{"compound": "Sc1 Se3 Si1", "space_group": "No. 148", "system": "Sb_{Se}", "method": "r2SCAN+rVV10 with HSE06 band edges", "remark": "further charges may be stable", "number of unpaired spins in charge state +3": 0.00, "number of unpaired spins in charge state +1": 2, "number of unpaired spins in charge state 0": 1, "number of unpaired spins in charge state -1": 0.00}
{"compound": "Ag1 In3 P2 Se2", "space_group": "No. 115", "system": "Va_{In}, 1d position, fractional coordinates 0, 0, 0.5", "method": "r2SCAN+rVV10 with HSE06 band edges", "number of unpaired spins in charge state +1": 0.00, "number of unpaired spins in charge state 0": 1, "number of unpaired spins in charge state -1": 0.00, "number of unpaired spins in charge state -3": 0.00}
{"compound": "hexagonal La2O3", "system": "Ti_{La}", "method": "r2SCAN with HSE06 band edges", "number of unpaired spins in charge state +1": 0.00, "number of unpaired spins in charge state 0": 1, "number of unpaired spins in charge state -2": 1}
{"compound": "Ag1 In1 Mg2 S4", "space_group": "No. 121", "system": "Sn_{In}", "method": "r2SCAN with HSE06 band edges", "remark": "further charges may be stable", "number of unpaired spins in charge state +1": 0.00, "number of unpaired spins in charge state 0": 1}
{"compound": "K1 Na1 Te1", "space_group": "No. 62", "system": "Va_{K}", "method": "r2SCAN+rVV10 with HSE06 band edges", "remark": "further charges may be stable", "number of unpaired spins in charge state 0": 1, "number of unpaired spins in charge state -1": 0.00}
{"compound": "C4 N4 Pt1 Rb2", "space_group": "No. 74", "system": "S_{N}, Wyckoff site 8g, x = 0.25, y = 0.53, z = 0.25", "method": "r2SCAN with HSE06 band edges", "number of unpaired spins in charge state +1": 0.00, "number of unpaired spins in charge state 0": 1}
{"compound": "Al1 Ga1 Sb2", "space_group": "No. 122", "system": "Sb_{Ga}", "method": "r2SCAN+rVV10 with HSE06 band edges", "number of unpaired spins in charge state +2": 0.00, "number of unpaired spins in charge state +1": 1, "number of unpaired spins in charge state 0": 0.00, "number of unpaired spins in charge state -1": 1, "number of unpaired spins in charge state -2": 0.00}
{"compound": "wolframite-type ScTaO4", "space_group": "P2/c", "system": "Sc on Ta's site", "method": "r2SCAN with HSE06 band edges", "remark": "further charges may be stable", "number of unpaired spins in charge state +3": 1, "number of unpaired spins in charge state +2": 0.00, "number of unpaired spins in charge state -1": 1, "number of unpaired spins in charge state -2": 0.00}
{"compound": "wurtzite ZnS", "system": "Fe_{Zn}", "method": "r2SCAN with HSE06 band edges", "number of unpaired spins in charge state +1": 5, "number of unpaired spins in charge state 0": 4, "number of unpaired spins in charge state -1": 3}
{"compound": "BiTa7O19", "space_group": "P-6c2", "system": "N on O's site, site 12l at 0.1 0.38 0.06", "method": "r2SCAN with HSE06 band edges", "remark": "further charges may be stable", "number of unpaired spins in charge state +2": 1, "number of unpaired spins in charge state -1": 0.00}
{"compound": "Au3 K3 Sb2", "space_group": "No. 166", "system": "H_{i}", "method": "r2SCAN+rVV10 with HSE06 band edges", "number of unpaired spins in charge state +1": 0.00, "number of unpaired spins in charge state 0": 1, "number of unpaired spins in charge state -1": 0.00}
{"compound": "Al1 Cu1 Ge1 S4", "space_group": "No. 82", "system": "F_{S}", "method": "r2SCAN with HSE06 band edges", "number of unpaired spins in charge state +1": 0.00, "number of unpaired spins in charge state 0": 1, "number of unpaired spins in charge state -1": 0.00}
{"compound": "orthorhombic BeSiN2", "system": "Va_{N}, 4a position with (x, y, z) = (0.08, 0.62, 0.37)", "method": "r2SCAN with HSE06 band edges", "number of unpaired spins in charge state +3": 0.00, "number of unpaired spins in charge state +1": 0.00, "number of unpaired spins in charge state 0": 1, "number of unpaired spins in charge state -1": 0.00, "number of unpaired spins in charge state -2": 1, "number of unpaired spins in charge state -3": 0.00}
{"compound": "O3 Se1 Sr1", "space_group": "No. 14", "system": "S_{O}, atomic position 4e: 0.35, -0.06, 0.77", "method": "r2SCAN+rVV10 with HSE06 band edges", "remark": "further charges may be stable", "number of unpaired spins in charge state +4": 0.00, "number of unpaired spins in charge state +1": 1, "number of unpaired spins in charge state 0": 0.00}
{"compound": "Be1 Cu2 Si1 Te4", "space_group": "No. 121", "system": "Be_{Si}", "method": "r2SCAN+rVV10 with HSE06 band edges", "remark": "further charges may be stable", "number of unpaired spins in charge state -1": 1, "number of unpaired spins in charge state -2": 0.00}
{"compound": "α-BaCu2Se2", "system": "Ni_{Cu}, 4c position, (x, y, z) = (0.08, 0.25, 0.46)", "method": "r2SCAN with HSE06 band edges", "number of unpaired spins in charge state +1": 2, "number of unpaired spins in charge state 0": 1, "number of unpaired spins in charge state -1": 0.00}
{"compound": "Al2 O9 Y4", "space_group": "No. 14", "system": "Va_{O}, atomic position 4e: 0.08, 0.51, 0.39", "method": "r2SCAN with HSE06 band edges", "remark": "further charges may be stable", "number of unpaired spins in charge state +2": 0.00, "number of unpaired spins in charge state +1": 1, "number of unpaired spins in charge state 0": 0.00}
{"compound": "S3 Se1 Zn4", "space_group": "No. 160", "system": "S_{Zn}, 3a position with (x, y, z) = (0, 0, 0.5)", "method": "r2SCAN with HSE06 band edges", "remark": "further charges may be stable", "number of unpaired spins in charge state +1": 1, "number of unpaired spins in charge state 0": 0.00, "number of unpaired spins in charge state -1": 1, "number of unpaired spins in charge state -2": 0.00}
{"compound": "Hf3 O8 Ti1", "space_group": "No. 2", "system": "Cr_{Hf}, Wyckoff 2i, at 0.22 0.79 0.77 in direct coordinates", "method": "r2SCAN with HSE06 band edges", "number of unpaired spins in charge state +2": 0.00, "number of unpaired spins in charge state +1": 1, "number of unpaired spins in charge state 0": 2, "number of unpaired spins in charge state -1": 3}
{"compound": "O2 Sr1 Zn1", "space_group": "No. 62", "system": "F_{O}, 4c position, (x, y, z) = (0.26, 0.25, 0.46)", "method": "r2SCAN with HSE06 band edges", "number of unpaired spins in charge state +1": 0.00, "number of unpaired spins in charge state 0": 1, "number of unpaired spins in charge state -1": 0.00}
{"compound": "O9 Te2 V2", "space_group": "No. 14", "system": "Te_{i}", "method": "r2SCAN with HSE06 band edges", "number of unpaired spins in charge state +4": 0.00, "number of unpaired spins in charge state +3": 1, "number of unpaired spins in charge state +2": 0.00, "number of unpaired spins in charge state 0": 2}
{"compound": "As1 Na3 S3", "space_group": "No. 198", "system": "Na_{i}", "method": "r2SCAN with HSE06 band edges", "remark": "further charges may be stable", "number of unpaired spins in charge state +1": 0.00, "number of unpaired spins in charge state 0": 1}
{"compound": "3C-SiC", "space_group": "No. 216", "system": "S_{C}", "method": "r2SCAN with HSE06 band edges", "remark": "further charges may be stable", "number of unpaired spins in charge state +2": 0.00, "number of unpaired spins in charge state +1": 1}
{"compound": "As4 Sn1 Sr3", "space_group": "No. 62", "system": "Si_{As}, 8d site (0.13, 0.53, 0.96)", "method": "r2SCAN+rVV10 with HSE06 band edges", "number of unpaired spins in charge state +1": 0.00, "number of unpaired spins in charge state 0": 1, "number of unpaired spins in charge state -1": 0.00}
{"compound": "Hf1 Mo2 O8", "space_group": "No. 163", "system": "Mo_{Hf}, site 2b, x/a = 0, y/b = 0, z/c = 0", "method": "r2SCAN+rVV10 with HSE06 band edges", "number of unpaired spins in charge state +2": 0.00, "number of unpaired spins in charge state +1": 1, "number of unpaired spins in charge state 0": 2, "number of unpaired spins in charge state -1": 3}
{"compound": "3R-MoTe2", "space_group": "No. 160", "system": "Mo_{Te}, 3a position with (x, y, z) = (0, 0, 0.42)", "method": "r2SCAN+rVV10 with HSE06 band edges", "remark": "further charges may be stable", "number of unpaired spins in charge state +2": 0.00, "number of unpaired spins in charge state +1": 1, "number of unpaired spins in charge state -1": 1}
{"compound": "Au1 I4 Na1 O12", "space_group": "No. 1", "system": "Va_{Au}", "method": "r2SCAN with HSE06 band edges", "remark": "further charges may be stable", "number of unpaired spins in charge state +3": 0.00, "number of unpaired spins in charge state +1": 2, "number of unpaired spins in charge state -1": 0.00, "number of unpaired spins in charge state -3": 0.00}
{"compound": "Na8Ga2O7", "space_group": "P21/c", "system": "Mg on Ga's site, site 4e at 0.19 0.72 0.15", "method": "r2SCAN with HSE06 band edges", "remark": "further charges may be stable", "number of unpaired spins in charge state 0": 1, "number of unpaired spins in charge state -1": 0.00}
{"compound": "Ag1 Ba1 F1 Se1", "space_group": "No. 129", "system": "Mn_{Ag}", "method": "r2SCAN with HSE06 band edges", "remark": "further charges may be stable", "number of unpaired spins in charge state +1": 5}
{"compound": "Ba3MgTa2O9", "space_group": "P-3m1", "system": "O vacancy, site 6i at 0.17 0.83 0.68", "method": "r2SCAN with HSE06 band edges", "remark": "further charges may be stable", "number of unpaired spins in charge state +2": 0.00, "number of unpaired spins in charge state +1": 1, "number of unpaired spins in charge state 0": 0.00}
{"compound": "1T-HfS2", "space_group": "No. 164", "system": "Mo_{Hf}", "method": "r2SCAN+rVV10 with HSE06 band edges", "remark": "further charges may be stable", "number of unpaired spins in charge state +2": 0.00, "number of unpaired spins in charge state +1": 1, "number of unpaired spins in charge state 0": 2, "number of unpaired spins in charge state -1": 1}
{"compound": "SnGe7Te8", "space_group": "R3m", "system": "As on Ge's site, site 9b at 0.17 0.83 0.33", "method": "r2SCAN+rVV10 with HSE06 band edges", "number of unpaired spins in charge state +1": 0.00, "number of unpaired spins in charge state 0": 1}